low quartz (silicon dioxide), As_Si–C_Si | r2SCAN meta-GGA | metastable transition level ε(+1/0) measured from the VBM: 3.31 eV
tetragonal BaCr2As2 (I4/mmm) | r2SCAN+DMFT at 600 K with a fixed double counting | share of the density of states projected onto magnetic ions at the poorer gap edge in dynamical mean-field theory (0 if there is no gap or a wide band sets it): 0.00 %